Mg2Rh in I4/mcm, Li at the Mg position (Li_Mg), 1/16 substitution by r2SCAN+SOC -> mean density of states in a window of roughly ±0.4 eV centred on EF 0.422 states/eV per atom
Hf3Ta4NbC8 in Cm, N at the C position (N_C) (site 2 of 8), 1/24 substitution by r2SCAN -> mean density of states in a window of roughly ±0.4 eV centred on EF 0.269 states/eV per atom
Hf2ZrCo4Ge2Si2 in Immm by r2SCAN -> mean density of states in a window of roughly ±0.4 eV centred on EF 0.602 states/eV per atom, Voigt–Reuss–Hill shear modulus 116.1 GPa, Young's modulus (Voigt–Reuss–Hill average) 289.1 GPa, ν (Hill average) 0.244, polycrystalline longitudinal sound velocity 6.021 km/s, transverse acoustic velocity vT in polycrystalline form 3.501 km/s
TiPt3Se8 in P-3m1, neutral Ti-on-Pt antisite (site 2 of 2), 36-atom cell by r2SCAN+D3(BJ) -> mean density of states in a window of roughly ±0.4 eV centred on EF 0.284 states/eV per atom
Nb7Pt in R-3m by optPBE-vdW -> mean density of states in a window of roughly ±0.4 eV centred on EF 0.852 states/eV per atom
Y3RhPd2In2Sn in Cm, neutral Y on the In site (Y_In), 27-atom supercell by HSE06 -> mean density of states in a window of roughly ±0.4 eV centred on EF 0.460 states/eV per atom
YSc3Al4Pb4 in Cm, in the unit cell of YSc3Al4Ge4 by rev-vdW-DF2 -> mean density of states in a window of roughly ±0.4 eV centred on EF 0.339 states/eV per atom
La2PtSi2 in C2/m by r2SCAN -> mean density of states in a window of roughly ±0.4 eV centred on EF 0.569 states/eV per atom
Ag2CuNi in Cmm2, 2/2 superlattice by r2SCAN -> mean density of states in a window of roughly ±0.4 eV centred on EF 0.601 states/eV per atom
La2CuNiRu2Ge4 in C222 by r2SCAN+rVV10 -> mean density of states in a window of roughly ±0.4 eV centred on EF 0.656 states/eV per atom, mixing energy relative to LaNiRuGe2 and LaCuRuGe2 in the I-4m2 structure 0.413 meV per atom
RuCo2Ni3Al6 in I4mm, neutral Ni vacancy (V_Ni) (site 2 of 3), 24-atom supercell by HSE06 -> mean density of states in a window of roughly ±0.4 eV centred on EF 0.195 states/eV per atom, spin polarization near the Fermi level 10.63 %, net spin magnetic moment per cell 5.143 μB, maximum local spin moment 1.452 μB
Sc3Co2Ni in P4/mmm by PBEsol -> mean density of states in a window of roughly ±0.4 eV centred on EF 0.602 states/eV per atom, spin polarization near the Fermi level 8.88 %, highest zone-center phonon frequency of the computed cell 298.2 cm^-1, maximum local spin moment 0.464 μB
Ga5AlN3As3 in P3m1 by HSE06 -> mean density of states in a window of roughly ±0.4 eV centred on EF 0.045 states/eV per atom
Ir3Rh3Pt2Al8 in Fmm2, Fmm2 ordering, 71% unlike pairs by LDA+SOC -> mean density of states in a window of roughly ±0.4 eV centred on EF 0.282 states/eV per atom
HfTi4N in C2/c, biaxially strained by +1.2% in the (010) plane by PBEsol -> mean density of states in a window of roughly ±0.4 eV centred on EF 0.950 states/eV per atom, E_strain 2.648 meV per atom, half-trace of the in-plane stress tensor (compression negative) 2.576 GPa
Fe6Al2B in P-62m, neutral B on the Al site (B_Al), 27-atom supercell by PBEsol -> mean density of states in a window of roughly ±0.4 eV centred on EF 0.745 states/eV per atom, spin polarization near the Fermi level -29.79 %, net spin magnetic moment per cell 36.26 μB, maximum local spin moment 2.252 μB
PdCu7 in Fm-3m, Ni at the Pd position (Ni_Pd), 1/4 substitution by LDA -> mean density of states in a window of roughly ±0.4 eV centred on EF 0.290 states/eV per atom
W3B2 in P4/mbm, Ga at the B position (Ga_B), 1/12 substitution by r2SCAN+SOC -> mean density of states in a window of roughly ±0.4 eV centred on EF 0.431 states/eV per atom
Y4O in Pm-3m, N substituting for O, 1 in 8 by r2SCAN -> mean density of states in a window of roughly ±0.4 eV centred on EF 1.194 states/eV per atom
cubic Laves phase TaCr2, Ru at the Cr position (Ru_Cr), 1/16 substitution by optB86b-vdW -> mean density of states in a window of roughly ±0.4 eV centred on EF 1.153 states/eV per atom
NaTmSe2 in R-3m by PBEsol+SOC -> mean density of states in a window of roughly ±0.4 eV centred on EF 1.639 states/eV per atom, maximum local spin moment 1.419 μB, largest single-atom μ_orb (magnitude) 2.488 μB
D019 MoCo3, Ti at the Mo position (Ti_Mo), 1/6 substitution by r2SCAN -> mean density of states in a window of roughly ±0.4 eV centred on EF 0.645 states/eV per atom, spin polarization near the Fermi level -5.64 %, maximum local spin moment 0.675 μB
ordered Sr0.5Ca0.5N2 in C2, Lu at the Sr position (Lu_Sr), 1/4 substitution by PBEsol+SOC -> mean density of states in a window of roughly ±0.4 eV centred on EF 0.420 states/eV per atom
Pt2Pd3 in I4/mmm, Au at the Pd position (Au_Pd) (next to 8 Pd and 4 Pt), 1/15 substitution by HSE06 -> mean density of states in a window of roughly ±0.4 eV centred on EF 1.149 states/eV per atom